Al2ZnNi2 in P4/mbm; DFT (r2SCAN); volume of the unit cell 127.2 Å³; number of formula units Z 2
Ba2Cu3AgO4 in C2/m; PET-OMat-S (machine-learned potential); unit cell volume (20 atoms) 352.4 Å³
CaTiIrAl in F-43m; DFT (r2SCAN); unit cell volume 269.0 Å³; number of formula units Z 4
Au3AgCs6I2 in I4mm; AM05; cell volume 1018 Å³; number of formula units Z 2
GeSi7C7Sn in P3m1; MACE-MPA-0 (machine-learned potential); volume of the unit cell 195.3 Å³; number of formula units Z 1
Rh7Y4Si6 in Im-3m; DFT (r2SCAN); conventional cell volume (Z = 2) 563.7 Å³; volume per atom 16.58 Å³
Zn2Ag3CuY in Fmm2; DFT-PBEsol; unit cell volume (Z = 4) 468.1 Å³; volume per atom 16.72 Å³
Co2GdB2 in I4/mmm; DFT (r2SCAN); unit cell volume (Z = 2) 120.0 Å³; volume per atom 12.00 Å³
Rh2ZnB2 in I4/mmm; vdW-DF-C09; unit-cell volume (10 atoms) 108.3 Å³; volume per atom 10.83 Å³
MnPtAlSn in F-43m; PET-OMat-S (machine-learned potential); unit cell volume 279.6 Å³; number of atoms in the cell 16
Ca6Sr5Ba2 in Pbam; DFT (r2SCAN); cell volume 1406 Å³; number of formula units Z 2
GaPtV in P6_3/mmc; hybrid DFT (HSE06) (remark: not the ground state; doubtful); volume of the unit cell (6 atoms) 86.23 Å³
Sc3LuB8 in P6/mmm; r²SCAN+SOC; unit cell volume 123.8 Å³; number of formula units Z 1
PbTi3 in P6_3/mmc; DFT (r2SCAN); conventional cell volume 152.1 Å³; number of formula units Z 2
Cs4S in P6_3/mmc; DFT-PBE; conventional cell volume (10 atoms) 904.9 Å³
Lu2BrClI4 in Pm; vdW-DF-cx; unit-cell volume (8 atoms) 275.3 Å³
Ag2SrBaP2 in P-3m1; PBEsol+SOC; cell volume V 142.3 Å³; number of formula units Z 1
CoN in P63mc; MS-PBEl; unit-cell volume (4 atoms) 37.84 Å³
Na2LiVCl6 in R3; r²SCAN+U; conventional cell volume (hexagonal axes) 661.5 Å³; number of atoms in the cell 30
GaNi2Ca in P6_3/mmc; DFT-PBEsol; volume of the unit cell (8 atoms) 139.1 Å³
CdAuPr in P6_3/mmc; PET-OMat-S (machine-learned potential); cell volume V (6 atoms) 147.6 Å³
CaBaB2O5 in C2; SCAN+rVV10; volume of the conventional unit cell 235.9 Å³; number of formula units Z 2
InCu2Ag in F-43m; DFT-PBE; unit-cell volume (16 atoms) 256.4 Å³
Al4BiSe5 in P1; r²SCAN+rVV10; volume of the conventional unit cell (Z = 2) 513.6 Å³